Simulation summary

| formula | symmetry | case | theory | remark | result |
|---|---|---|---|---|---|
| TiSi2O6 | C2/c, no. 15 | P_Si center | r2SCAN with HSE06 band edges | - | PL band width W(300 K) for hole capture by the 0 state 0.56 eV |
| V2Pd4Pt3 | C2/m, no. 12 | - | r2SCAN | - | V-site μ_spin magnitude (incl. SOC) 1.27 Bohr magnetons |
| Y11In6Si4 | I4/mmm, no. 139 | - | r2SCAN | - | average Bader volume per Y atom 17.7 Å3; average Bader volume per In atom 33.7 Å3; average Bader volume per Si atom 34.7 Å3 |
| Cs3CrF6 | C2/m, no. 12 | - | r2SCAN+U | - | ΔE_hull 0.0 meV atom⁻¹; density 4.50 g/cm³ |
| Co3TeO8 | R-3m | - | r2SCAN+U+rVV10 | - | μ_0M_s 0.092 T; spin polarization at the Fermi level -100 % |
| Y6FeBr10 | P-1, no. 2 | - | r2SCAN+rVV10 | - | ΔE_hull 0.0 meV atom⁻¹; cohesive energy Ec 4.42 eV atom⁻¹; density 4.51 g/cm³ |
| SiCl2F3I | Cmce, no. 64 | under an applied pressure of 1 GPa | r2SCAN+D3(BJ) | - | average electron effective mass 1.58 m_0 |
| KLiO | Cmce, no. 64 | +2.25% shear deformation between [100] and [010] | r2SCAN | - | strain-induced change in total energy 0.060 meV atom⁻¹; τ_shear 0.085 GPa |
| Cs5Pt2At | I4/mcm | - | r2SCAN | - | average Bader volume per Cs atom 40.4 Å3; average Bader volume per Pt atom 43.6 Å3; average Bader volume per At atom 69.5 Å3 |
| VFe5 | P4/mmm, no. 123 | - | r2SCAN | - | normalized volume derivative of the magnetic moment, (V/M)(dM/dV) 1.01; modulus of hydrostatic compression 157 GPa |
| C2H8MnN2O4Te2 | P21/c | at 8 GPa | r2SCAN+rVV10 | - | unit cell dimension a 7.097 Å; unit cell dimension b 9.554 Å; cell parameter along the c axis 6.051 Å; density 3.591 g/cm³; average nearest-neighbour interatomic distance 1.181 Å |
| α-magnesium sulphate | - | under an applied pressure of 7.5 GPa | r2SCAN | - | Hill shear modulus 71.69 GPa; modulus of elasticity (Hill average) 178.3 GPa; ν (Hill average) 0.244; longitudinal wave velocity of the polycrystalline aggregate 7.983 km s⁻¹; polycrystalline shear wave velocity 4.648 km s⁻¹ |
| AuGeAs | P3m1, no. 156 | - | r2SCAN | - | formation energy per atom 0.13 eV atom⁻¹ |
| Co7Ni9 | Pm-3m, no. 221 | - | r2SCAN | - | formation energy per atom 0.12 eV atom⁻¹ |
| Mg3Zr | P4/mmm | neutral H interstitial, 32-atom cell | r2SCAN-L | - | density of states N(E) averaged over approximately EF ± 0.4 eV 0.550 states/eV per atom |
| CuBC4N4 (copper(I) tetracyanoborate) | P-43m, no. 215 | -4.5% [001] uniaxial strain | HSEsol | without LO-TO splitting | highest phonon wavenumber at q = 0 (without LO–TO splitting) 2381 cm⁻¹ |
| Al4SnSiTe2 | I-4 | - | r2SCAN-L | - | formation energy per atom -0.19 eV atom⁻¹ |
| NaNi2In2 | C2/m, no. 12 | - | PBEsol | - | density of states N(E) averaged over approximately EF ± 0.2 eV 0.573 states/eV per atom; Hill shear modulus 21.86 GPa; modulus of elasticity (Hill average) 58.45 GPa; ν (Hill average) 0.337; longitudinal wave velocity of the polycrystalline aggregate 3.756 km s⁻¹; polycrystalline shear wave velocity 1.862 km s⁻¹ |
| CaGaO(BO3) | Ccc2 | Si on B's site | r2SCAN with HSE06 band edges | - | zero-phonon line energy E_ZPL for capture of a hole by the defect with charge 0 4.72 eV; relaxation energy for hole capture in charge state 0 2.18 eV; mean phonon energy ħω for hole capture at q = 0 59 meV; S (Huang–Rhys, lower bound) for h⁺ capture at q = 0 37.2; classical activation energy for non-radiative capture of a hole by the defect with charge 0 0.74 eV; luminescence band maximum for radiative capture of a hole by the defect with charge 0 2.54 eV |
| AsTe | Fm-3m, no. 225 | - | r2SCAN+rVV10 | - | bulk elastic modulus 71 GPa |
| Ba2PtSi3 | Pmm2, no. 25 | - | r2SCAN | metallic, and in good metals electrons carry most of the heat | B/G ratio 1.72; speed of longitudinal sound waves 4.43 km s⁻¹; shear-wave speed cs 2.53 km s⁻¹; mean acoustic wave velocity 2.81 km s⁻¹; θD 284 K; minimum lattice contribution to the thermal conductivity 0.61 W/mK |
| LiPd3H4 | Pbam | - | r2SCAN | - | shear modulus G 23 GPa; Young's modulus E 64 GPa |
| PtInF6 | C2/m, no. 12 | Zn_In center, 1 out of 4 | HSE06+D3(BJ) | doubtful: the cell isn't fully relaxed | substitution energy -0.40 eV |
| In6Bi | R-3, no. 148 | (11-20)-oriented surface, a half-occupied layer of Bi termination above In | r2SCAN | - | vertical relaxation of surface bismuth (negative towards the centre of the slab) -0.52 Å |